Computed values

* Nb4AuC2S (space group P-6m2): r²SCAN DOS at EF 0.37 per eV per atom
* BiAuSnTe3 (space group P21/m): HSE06 computed Eg (direct) 1.19 eV, computed electronic band gap Eg with SOC included 0.56 eV, computed SOC-corrected minimum direct gap 0.72 eV
* Ti2MnNiPt2Al2 (space group P-4m2, #115): r²SCAN number of 5d electrons per platinum atom in filled states 8.9, barycentre of the filled part of the Pt 5d band referenced to the Fermi energy -5.04 eV, number of 3p electrons per aluminum atom in filled states 2.6, barycentre of the filled part of the Al 3p band referenced to the Fermi energy -4.18 eV
* BaBiTe2F (space group P4/nmm, #129): r2SCAN+rVV10 D_calc 6.56 g/cc
* SrCu2(BO3)2 (space group I-42m), at 300 K: r²SCAN third-order force as a percentage of the second-order force for classical thermal displacements 14
* Pd5AuAl3 (space group P63/mcm, #193): r²SCAN spectral reflectance R(λ) at 450 nm 43 %, spectral reflectance R(λ) at 550 nm 58 %, spectral reflectance R(λ) at 633 nm 66 %, spectral reflectance R(λ) at 650 nm 68 %
* α-FeSi2/Si(100) Schottky contact, with Te segregation: r²SCAN areal energy density of the interface 1.30 J m⁻²
* Cs2Co2PtTe6 (space group P21/c, #14): r²SCAN volume 32.3 Å3/atom